Computed values

| formula | space group | system | theory | result |
|---|---|---|---|---|
| (100) Zr2Ta2WC5 surface | C2/m, #12 | 18.4 Å thin film | r2SCAN+SOC | density of states N(E) averaged over approximately E_F ± 0.2 eV 0.273 states/eV per atom |
| Ca2VO4 | I4/mmm | on the lattice of Sr2VO4 | r2SCAN meta-GGA | density of states N(E) averaged over approximately E_F ± 0.2 eV 0.274 states/eV per atom; degree of spin polarisation around E_F 99.54 %; largest local magnetic moment (spin contribution) 0.870 Bohr magnetons |